Simulation summary

| crystal | space group | case | functional | remark | result |
|---|---|---|---|---|---|
| MgZr2Al2 | P4/mbm | - | r2SCAN | - | spectral extent of optical hyperbolicity 0.00 eV; mean imaginary part of the interband dielectric function from 800 to 2500 nm 39 |
| Na4H2O | Pbam | - | r2SCAN | - | electron effective mass along c 0.34 m_0; electron effective mass along the a axis 0.72 m_0; electron effective mass me* along the b direction 0.75 m_0 |
| RhTe6Br3 | R-3c | - | r2SCAN+rVV10 shifted to the HSE06 gap | - | calculated absorption onset relative to the band gap 0.23 eV; direct absorption onset at α = 10 μm⁻¹ 2.15 eV; direct optical absorption coefficient α at λ = 589 nm 8.8 per μm; maximum theoretical PV efficiency for a 0.5-micrometer-thick absorber (direct absorption only) 21.0 % |
| Cs₂Al₂Se₃S | Pm | - | PBEsol | - | vt (polycrystal) 1.257 km s⁻¹; Debye temperature from elastic wave velocities 126.9 K |
| LaGaZrO₅ | C2/c | - | r2SCAN | - | Vzz(La) 30.0 ×10²¹ V/m²; quadrupole asymmetry parameter for lanthanum 0.33; La quadrupolar coupling magnitude 150 MHz; highest ν_NQR(La) 31.7 MHz; Vzz(Ga) 3.37 ×10²¹ V/m²; quadrupole asymmetry parameter for gallium 0.36 |
| majindeite (Mg₂Mo₃O₈) | - | Mo monovacancy (V_Mo) | HSE06 | - | double acceptor level (-/2-) above Ev 2.13 eV; double acceptor level (-/2-) below Ec 0.85 eV |
| Sr₂RhAu | Amm2 | - | r2SCAN | - | mean imaginary part of the interband dielectric function from 800 to 2500 nm 28 |
| SiC (carborundum) | P3m1 | +3% equibiaxial strain in (112̄0), other strain components zero | Tersoff (force field) | - | min. optical phonon freq. at Γ (imag. as negative) 189.2 cm-1 |
| In₃AlAs₄ | P4̄3m | - | r2SCAN | - | phonon-induced slope of Eg(T) at 300 K without thermal expansion -0.24 meV/K; zero-point vibrational correction to the bandgap without lattice expansion -33 meV; explicit electron-phonon contribution to the Eg shift at 300 K (zero-point plus thermal) -88 meV |
| YbB₁₂ (ytterbium dodecaboride) | Fm3̄m | in the PuB₁₂ lattice | PBEsol+D3(BJ)-ATM | - | min. optical phonon freq. at Γ (imag. as negative) 50.20 cm-1 |
| Zr₂GeSiSe₂ | Immm | - | r2SCAN | - | ρ 6.44 g/cm³; decomposition energy (negative if stable) 101 meV per atom; E_coh 5.25 eV per atom; Fermi-level density of states 0.19 per eV per atom |
| Zr₆Pd₅Cu | P1̄ | - | r2SCAN | - | calculated electronic band gap 0.00 eV |
| MgZrZn | I4mm | - | r2SCAN | - | on-site magnetic moment m_Zr 0.29 μ_B |
| amorphous HfSiO₄ | - | Al interstitial (Alᵢ), mean value for the sites sampled | HSE06 | this method missed its lab check; a learned potential made the glass; only 3 of 6 sites gave a value | vertical level position in the gap measured from EV, charge change +2 to +1 5.05 eV; vertical trap depth below the conduction band edge for q = +2 → +1 0.86 eV |
| orthorhombic Tb₂TiO₅ | - | - | r2SCAN | - | dω/dP of the highest-frequency phonon 4.1 cm-1/GPa; Grueneisen coefficient of the highest-lying vibrational mode 0.71; minimum phonon Gruneisen parameter with a low-frequency cutoff of 50 cm-1 -1.1; B 149 GPa |
| In₃GaO₆ | Ia3̄ | antisite Ga on the In sublattice (Ga_In), growth conditions most conducive to defect formation | r2SCAN with HSE06 band edges | further charges may be stable | formation energy (EF = Eg/2) 0.31 eV |
| CoTaS4 | Pmn21 | - | r2SCAN+rVV10 shifted to the HSE06 gap | - | calculated absorption onset relative to the band gap 0.09 eV; direct absorption onset at α = 10 μm⁻¹ 1.02 eV; direct optical absorption coefficient α at λ = 589 nm 18 per μm; maximum theoretical PV efficiency for a 0.5-micrometer-thick absorber (direct absorption only) 10.1 % |
| MgPdRh₂O₆ | Cmmm | - | r2SCAN | has imaginary modes; may be too low, without LO-TO splitting | phonon cutoff frequency 756 cm-1 |
| Ti2Pt8Si | Immm | - | r2SCAN | - | g(EF) 0.23 per eV per atom |
| CsBiZnTe₃ | Cmcm | at a temperature of 300 K | r2SCAN+rVV10 | - | phonon thermal conductivity in the a direction inside one 100 nm grain 1.1 W/mK; lattice contribution to the thermal conductivity along b within one grain of size 100 nm 0.30 W/mK; lattice thermal conductivity along the c axis within a single 100 nm grain 0.90 W/mK |
| Na₂CoSe₂ | Ibam | at a temperature of 300 K | r2SCAN | - | frequency at which the normalised accumulated lattice thermal conductivity for 100 nm crystallites reaches 50% 41 cm-1; frequency at which the normalised accumulated lattice thermal conductivity for 100 nm crystallites reaches 90% 103 cm-1 |
| CuIr2O6 | P321 | - | r2SCAN | - | calculated band gap including spin-orbit coupling 0.00 eV |
| WMo | Cmme | - | r2SCAN | - | incompressibility 296 GPa |
| MoNiPt₂ | I4/mmm | - | r2SCAN | - | on-site magnetic moment m_Mo 0.31 μ_B; on-site magnetic moment m_Ni -0.07 μ_B |